Computed values

Compound  Symmetry  Method  Result
YAgAl  P-62m, No. 189  DFT (PBEsol)  unit cell volume 185.9 Å³; number of formula units Z 3
Ti6Al2O  P-3m1, No. 164  hybrid DFT (HSE06)  unit cell volume 133.6 Å³; number of atoms in the cell 9; volume per atom 14.84 Å³
Be3Zn2SeTe4  R3m, No. 160  PET-OMAD-S (machine-learned potential)  unit cell volume (hexagonal axes) 699.0 Å³; number of formula units Z 3; volume per atom 23.30 Å³
ZrSe2  R3m, No. 160  HSE06+D3(BJ)  unit cell volume (hexagonal axes, Z = 3) 213.8 Å³
La3CTe  Pnma, No. 62  r²SCAN+rVV10  unit cell volume 553.8 Å³; number of atoms in the cell 20
Hf4CuZn3  P4/mmm  DFT (r2SCAN)  unit cell volume 139.5 Å³; number of atoms in the cell 8; volume per atom 17.44 Å³
Ca2MoO5  C2, No. 5  DFT (r2SCAN)  unit cell volume 240.5 Å³; number of atoms in the cell 16
ordered In0.5Ga0.5AlBP3  P1, No. 1  DFT (r2SCAN)  unit cell volume 214.8 Å³; number of atoms in the cell 12